{"formula": "CaYAgTeSe2", "sg": "Cmcm, No. 63", "xc": "r²SCAN+rVV10", "effective mass of electrons [m0]": 0.78}
{"formula": "Ti(SeO3)2", "sg": "P21/c", "case": "N on O's site, site 4e at 0.26 0.16 0.17, in the growth that favours it most", "xc": "r²SCAN with HSE06 band edges", "remark": "further charges may be stable", "defect formation enthalpy with the Fermi energy at midgap [eV]": 4.04}
{"formula": "rock-salt ThSe", "xc": "r²SCAN+rVV10", "Fermi-level DOS projected onto Th 6d orbitals (per eV per Th atom)": 0.75, "Fermi-level DOS projected onto Th 5f orbitals (per eV per Th atom)": 0.51, "Fermi-level DOS projected onto Se 4p orbitals (per eV per Se atom)": 0.039}
{"formula": "Hf5Ga2Sb", "sg": "I4/mcm, No. 140", "xc": "r2SCAN", "imaginary part of the dielectric constant due to interband transitions at 3 eV": 13, "imaginary part of the dielectric constant due to interband transitions at 5 eV": 11}